Crystal & Symmetry & System & Theory & Remark & Result \\
\hline
Ga2B2As3Sb & P3m1 & -1% biaxial strain in the (10-10) plane & PET-MAD-S 1.6 (machine-learned potential) & - & ΔE vs. the undeformed cell 2.102 meV per atom; average in-plane normal stress (+ tensile, − compressive) -1.885 GPa \\
CuLuSrS$_3$ & No. 63 & electrons & r2SCAN+SOC & - & Seebeck coefficient at 600 K and a carrier concentration of 1e+18 cm⁻³ -529 μV/K; Seebeck coefficient at 600 K and a carrier concentration of 1e+19 cm⁻³ -332 μV/K; Seebeck coefficient at 600 K and a carrier concentration of 1e+20 cm⁻³ -151 μV/K; Seebeck coefficient at 600 K and a carrier concentration of 1e+21 cm⁻³ -43 μV/K \\
Y2Cu(SO4)2(TeO3)2 & P-1 & (011) surface, ending in half a plane of O over half a plane of S2O2, O, half a plane of O and Y & DFT-r2SCAN & - & surface energy γ 0.5 J m⁻² \\
VMg$_2$O$_3$ & No. 164 & - & r2SCAN+U & - & bulk modulus K 172 GPa \\
Mn$_3$Ti$_2$Y & No. 123 & - & DFT-PBEsol & - & lowest optical phonon frequency at Γ (imaginary shown as negative) 82.95 cm⁻¹ \\
ScLiO$_2$ & No. 141 & point defect Mg$_\text{Li}$ & r2SCAN with HSE06 band edges & further charges may be stable & (+1/0) defect level above the top of the valence band 5.27 eV; (+1/0) defect level below the bottom of the conduction band 0.49 eV \\
alpha-SnS & No. 62 & Sn 3d5/2 core level & DFT-HSE06 & - & core-level binding energy referenced to the VBM 482.90 eV \\
ZrAsP & No. 62 & - & DFT-r2SCAN & - & main component V$_{zz}$ of the EFG tensor at Zr 1.51 ×10²¹ V/m²; quadrupole asymmetry parameter for zirconium 0.25; absolute value of the nuclear quadrupole coupling constant of zirconium 6.44 MHz; position of the highest-frequency peak in the zirconium NQR spectrum 1.91 MHz; main component V$_{zz}$ of the EFG tensor at As -23.1 ×10²¹ V/m²; quadrupole asymmetry parameter for arsenic 0.10 \\
Be$_2$LiNa$_2$F$_7$ & No. 113 & - & DFT-r2SCAN & has imaginary modes & lowest phonon frequency ω$_{min}$ (imaginary shown as negative) -33 cm⁻¹; maximum phonon wavenumber 1027 cm⁻¹; maximum longitudinal phonon frequency at the Gamma point 1026 cm⁻¹ \\
IrTc & No. 187 & - & DFT-r2SCAN & - & bulk modulus K 362 GPa \\
KBOF$_2$ & No. 14 & point defect F$_\text{O}$, 4e site, x = 0.2, y = 0.14, z = 0.3, in the growth limit that most favours the defect & r2SCAN with HSE06 band edges & - & formation energy at the VBM for charge state +1 -3.10 eV; formation energy at the VBM for charge state 0 2.90 eV; formation energy at the VBM for charge state -1 8.43 eV \\
Pt$_2$Zr$_4$N & No. 227 & - & DFT-r2SCAN & - & modulus of rigidity 77.6 GPa; modulus of elasticity in tension 204 GPa; Poisson's ratio 0.31; crystallographic density D$_x$ 10.4 g/cc; B 183 GPa; Ranganathan–Ostoja-Starzewski anisotropy index 0.26 \\
Ga$_4$ZnNi & No. 140 & - & DFT-r2SCAN & - & imaginary part of the interband dielectric function at 3 eV 23; imaginary part of the interband dielectric function at 5 eV 5.7 \\
L12 Cu3Al & Pm-3m & at 300 K & DFT-r2SCAN & - & phonon frequency at which cumulative κ$_{lat}$ reaches 50% of the total 93 cm⁻¹; phonon frequency at which cumulative κ$_{lat}$ reaches 90% of the total 162 cm⁻¹ \\
ZrYbSi$_2$O$_7$ & No. 5 & - & DFT-r2SCAN & - & r²SCAN energy gap without spin-orbit interaction 0.54 eV \\
GaHTe & No. 8 & - & r2SCAN+rVV10 & - & effective mass of electrons 0.42 m_0 \\